Compound, Symmetry, Theory, Cell volume [Å³], Number of formula units Z
Cu6AsPO8, P23, SevenNet-0 (machine-learned potential), 180.2, 1